{"formula": "HfZr4SnSb3", "sg": "C2/m", "xc": "r2SCAN", "density [g/cm³]": 8.56, "cohesive energy [eV/atom]": 5.16, "states at Fermi level [per eV per atom]": 0.59}
{"formula": "BaGa2H2", "sg": "P-3m1", "xc": "r2SCAN", "density [g/cm³]": 5.29, "energy above competing phases [meV/atom]": -92, "cohesive energy [eV/atom]": 3.03, "states at Fermi level [per eV per atom]": 0.04}
{"formula": "MgHgPO4", "sg": "C2/c", "xc": "r2SCAN+rVV10", "density [g/cm³]": 5.76, "energy above competing phases [meV/atom]": 26, "cohesive energy [eV/atom]": 4.77}
{"formula": "AgZn3", "sg": "P63/mmc", "xc": "PET-OMAD, quasi-harmonic to first order (on a structure that the potential relaxed and DFT didn't)", "mean linear thermal expansion at 300 K by a learned potential [10⁻⁶/K]": 6.9, "mean linear thermal expansion from 300 to 1000 K by a learned potential [10⁻⁶/K]": 7.2, "mean Grüneisen parameter at 300 K by a learned potential": 0.81, "thermal expansion along a at 300 K by a learned potential [10⁻⁶/K]": 16.2, "thermal expansion along b at 300 K by a learned potential [10⁻⁶/K]": 16.2, "thermal expansion along c at 300 K by a learned potential [10⁻⁶/K]": -11.6}